r2SCAN predicts that rhombohedral Mg3InGaO6 (space group R3m, rhombohedral) (remark: signs depend on the cell's orientation) has a piezoelectric constant d15 of -1.1 pC/N, a piezoelectric constant d22 of 1.1 pC/N, a piezoelectric constant d31 of -1.1 pC/N and a piezoelectric constant d33 of 3.3 pC/N. r2SCAN gives In7GeIrO8 (space group F-43m) (remark: signs depend on the cell's orientation) a piezoelectric constant d14 of -12.1 pC/N. r²SCAN+rVV10 and r²SCAN predicts that monoclinic Li2In2GeSe6 (space group Cc, monoclinic) (remark: signs depend on the cell's orientation) has a piezoelectric constant d11 of 7.5 pC/N, a piezoelectric constant d12 of -4.9 pC/N, a piezoelectric constant d13 of 0.1 pC/N, a piezoelectric constant d15 of 7.2 pC/N, a piezoelectric constant d24 of 9.7 pC/N and a piezoelectric constant d26 of -8.4 pC/N. r2SCAN gives monoclinic Cu2CdSiTe2S2 (space group C2, monoclinic) (remark: signs depend on the cell's orientation) a piezoelectric constant d34 of -2.4 pC/N and a piezoelectric constant d36 of -2.7 pC/N. r²SCAN+rVV10 and r²SCAN gives tetragonal MgAl2Te4 (space group I-4, tetragonal) (remark: signs depend on the cell's orientation) a piezoelectric constant d14 of 4.1 pC/N, a piezoelectric constant d15 of -0.4 pC/N, a piezoelectric constant d31 of -0.9 pC/N and a piezoelectric constant d36 of 6.3 pC/N. r²SCAN+rVV10 and r²SCAN predicts that triclinic SbPS (space group P1, triclinic) (remark: signs depend on the cell's orientation) has a piezoelectric constant d21 of -0.3 pC/N, a piezoelectric constant d22 of -6.8 pC/N, a piezoelectric constant d23 of 2.9 pC/N, a piezoelectric constant d24 of 6.3 pC/N, a piezoelectric constant d25 of 8.2 pC/N and a piezoelectric constant d26 of 10.4 pC/N. r2SCAN predicts that monoclinic SrBiO2(NO3) (space group Cm, monoclinic) (remark: signs depend on the cell's orientation) has a piezoelectric constant d31 of -0.7 pC/N, a piezoelectric constant d32 of 1.3 pC/N, a piezoelectric constant d33 of 1.6 pC/N and a piezoelectric constant d35 of 0.7 pC/N. r²SCAN+U and HSE06 gives RbVO(PO4) (space group P212121) (remark: signs depend on the cell's orientation) a piezoelectric constant d14 of 2.9 pC/N, a piezoelectric constant d25 of 2.0 pC/N and a piezoelectric constant d36 of 3.2 pC/N. r²SCAN+rVV10 and r²SCAN predicts that orthorhombic Ca3GeSe4 (space group Pmm2, orthorhombic) (remark: signs depend on the cell's orientation) has a piezoelectric constant d15 of 32.7 pC/N, a piezoelectric constant d24 of 14.2 pC/N, a piezoelectric constant d31 of -3.2 pC/N, a piezoelectric constant d32 of 1.6 pC/N and a piezoelectric constant d33 of 5.5 pC/N. r²SCAN+U and HSE06 gives monoclinic Mn3SiS2F6 (space group C2, monoclinic) (remark: signs depend on the cell's orientation) a piezoelectric constant d14 of 7.6 pC/N, a piezoelectric constant d16 of -13.5 pC/N, a piezoelectric constant d21 of -3.4 pC/N, a piezoelectric constant d22 of 3.6 pC/N, a piezoelectric constant d23 of -2.0 pC/N and a piezoelectric constant d25 of 7.5 pC/N. r2SCAN predicts that ZnGaON (space group Pmc21) (remark: signs depend on the cell's orientation) has a piezoelectric constant d15 of 5.9 pC/N, a piezoelectric constant d24 of 5.9 pC/N, a piezoelectric constant d31 of 2.7 pC/N, a piezoelectric constant d32 of 2.4 pC/N and a piezoelectric constant d33 of -3.9 pC/N.